First-principles data

Within r2SCAN+rVV10, GaSe2 (P-1) (at 300 K) is found to have a frequency below which heat is carried in 100 nm grains (50%) of 52 cm-1 and a frequency below which heat is carried in 100 nm grains (90%) of 113 cm-1.

AlGaS3 (No. 155) was studied in r2SCAN+D3(BJ), where its volume equals 18 Å³ per atom.